First-principles data

| Formula | Symmetry | Case | Theory | Heat of solution of the dopant [eV] | Heat of solution of the dopant at saturation [eV] | Change of volume by one atom of the dopant [Å³] | Binding energy of the dopant with a vacancy [eV] |
|---|---|---|---|---|---|---|---|
| Ir$_{16}$GaSi$_{15}$ | Cm, No. 8 | Ga at infinite dilution | r2SCAN | -0.33 | 0.21 | 1.8 | 0.18 |